Computed values

Crystal  Space group  Case  Theory  Remark  Result
Cs2Pb2(CO3)3  I2_13, No. 199  -  r2SCAN  -  electric field gradient V_zz at C 2.88 ×10²¹ V/m²; C-site field-gradient asymmetry parameter 0.14
ScZrFeIr  F-43m, No. 216  -  r²SCAN+SOC  -  m_orb(Ir) for M ∥ c 0.024 Bohr magnetons
AlB2-type titanium diboride  P6/mmm, No. 191  substitutional Al impurity at the Ti site, sublattice concentration 1/8  LDA  doubtful: it includes the strain energy of another functional's geometry  energy of substitution 3.57 eV
Hf4MnN2  Cmcm, No. 63  -  r2SCAN  -  B_0 176 GPa
CaPt2Si2  I4/mmm, No. 139  -  r2SCAN  -  unscreened free-carrier plasma energy ħω_p 5.39 eV; smallest eigenvalue of the unscreened plasma frequency tensor 4.89 eV; ħω of the lowest plasmon 18.10 eV; −Re(ε)/Im(ε) at a wavelength of 633 nm 0.61; solar absorptance of an opaque sample 36 %; daylight transmission at 10 nm thickness 44 %
InGaN2  Pmc2_1, No. 26  N 1s core level, reference: TiN, in space group 225  r2SCAN  -  core-electron binding energy (CEBE) measured from the VB top 395.48 eV; ΔBE -1.69 eV; initial-state shift -2.17 eV; BE shift due to core-hole screening 0.48 eV
La3Ag2In9  Immm, No. 71  -  r2SCAN  -  ρλ along the worst axis 35.0 ×10⁻¹⁶ Ω m²
Zr6NiGa2  P-62m, No. 189  neutral interstitial Ga, 27 atoms per supercell, pure elements as reference  PBEsol  doubtful  E_form 0.91 eV
Ra3Bi2O6  I4/mmm, No. 139  -  r2SCAN  -  shortest Bi–O bond length 2.09 angstrom; shortest Ra–O bond length 2.65 angstrom
Mg8Hg3SnSe12  P1, No. 1  -  HSEsol  -  calculated E_g^SOC 1.20 eV; calculated density 4.77 g/cm3; E_compound − E_competing phases 69 meV per atom
Ba3FeSn2O9  P-3m1  -0.8% uniaxial strain along [11-20]  HSE06  -  calculated energy gap 0.00 eV
rhombohedral Bi2Se3(0001) on top of SnSe(010) [Cmcm]  -  -  r²SCAN+rVV10 with HSE06 band edges  -  VBO (film − the substrate) -1.22 eV; CBO (film − the substrate) -1.49 eV
KZnP  P6_3/mmc, No. 194  -  the study of doping limits (r²SCAN, against HSE06's band edges)  -  p-type doping limit relative to the valence band maximum -0.75 eV; n-type Fermi-level limit below E_C -0.38 eV; larger of the n-type and p-type doping limits -0.38 eV
GaAl(BO3)2  R-3, No. 148  at T = 300 K  r2SCAN  -  κ_L along a in a single 100 nm grain 14 W/mK; lattice contribution to the thermal conductivity along b within one grain of size 100 nm 14 W/mK; κ_L along c in a single 100 nm grain 11 W/mK
HfNiGe  Pnma, No. 62  -  LDA  -  volume 14.5 A^3/atom
SrCaSe2  P4/nmm, No. 129  -  r²SCAN+rVV10  -  energy above the convex hull 20 meV per atom; cohesive energy (E_coh) 4.73 eV per atom; calculated density 4.21 g/cm3